With DFT (r2SCAN), we obtain for BeAu2SiS4 (space group I222) a bulk modulus of 27 GPa.
With DFT (r2SCAN), we obtain for Zr3CSbN (space group P-3m1) a bulk modulus of 167 GPa.
Calculations on UHf3C4 (space group R-3m) with DFT (r2SCAN) yield a bulk modulus of 226 GPa.
With DFT (r2SCAN), we obtain for YPd$_6$Sb$_4$ (space group P-6m2, no. 187) a bulk modulus of 122 GPa.
With DFT (r2SCAN), we obtain for BiNbO$_4$ (space group C2/c, no. 15) a bulk modulus of 138 GPa.
With DFT (r2SCAN), we obtain for Rh$_3$PdB$_2$ (space group Pm, no. 6) a bulk modulus of 233 GPa.
Calculations on Au$_5$Sn$_4$Sb (space group R-3m, no. 166) with DFT (r2SCAN) yield a bulk modulus of 84 GPa.
Calculations on LiYbPb (space group P-6m2, no. 187) with DFT (r2SCAN) yield a bulk modulus of 39 GPa.
Calculations on Ba-I with B3LYP yield a bulk modulus of 9 GPa. When Ba (Im-3m) is measured, the bulk modulus is 9.6 GPa (bcc).
With DFT (r2SCAN), we obtain for TaAgAl$_2$ (space group P4/mmm, no. 123) a bulk modulus of 147 GPa.
Calculations on ScHf$_2$ZnN (space group P4/mmm, no. 123) with DFT (r2SCAN) yield a bulk modulus of 147 GPa.
With r²SCAN+U, we obtain for MnGeO4 (space group I41md) a bulk modulus of 250 GPa.